Simulation summary

cubic InNbO3 in Pm-3m, #221
functional: DFT (r2SCAN)
magnetic moment: 0.00 μB per formula unit

rhombohedral GdBrCl in R3m, #160
functional: r2SCAN+rVV10
magnetic moment: 8.00 μB per formula unit

Ca2HgSb2 in Cmc21
functional: hybrid DFT (HSE06)
magnetic moment: 0.00 μB per formula unit

orthorhombic TlVHBr2 in Amm2, #38
functional: r2SCAN+U+rVV10
magnetic moment: 0.00 μB per formula unit

SrCdSi2O6 in C2/c
functional: DFT (r2SCAN)
magnetic moment: 0.00 μB per formula unit

hexagonal VGaO3 in P63/mmc, #194
functional: DFT (r2SCAN)
magnetic moment: 2.0 μB per formula unit

FeTeCl7 in P1
functional: rev-vdW-DF2
remark: other calculations of this phase find no net moment
magnetic moment: 5.00 μB per formula unit

TlC4N3 in R-3c
functional: DFT (r2SCAN)
magnetic moment: 0.00 μB per formula unit

orthorhombic MnFeCo3Ni3 in Pmmm, #47
functional: r2SCAN+rVV10
remark: another spin order may be lower
magnetic moment: 12.93 μB per formula unit

tetragonal VMoO5 in P4/n, #85
functional: vdW-DF-cx
remark: other calculations of this phase find no net moment
magnetic moment: 0.93 μB per formula unit

TiPo in P63/mmc
functional: DFT (r2SCAN)
magnetic moment: 0.00 μB per formula unit

tetragonal CaEuAlO4 in I4mm, #107
functional: DFT (r2SCAN)
magnetic moment: 6.00 μB per formula unit

monoclinic CrNbCl2F4 in C2/c, #15
functional: r2SCAN+U
magnetic moment: 1.00 μB per formula unit

rhombohedral AlGeSe in R-3m, #166
functional: vdW-DF-cx
magnetic moment: 0.00 μB per formula unit

orthorhombic Rb3Au7 in Cmmm, #65
functional: DFT (r2SCAN)
magnetic moment: 0.00 μB per formula unit

orthorhombic Li7Rh6IrB4 in Cmmm, #65
functional: DFT (r2SCAN)
magnetic moment: 0.00 μB per formula unit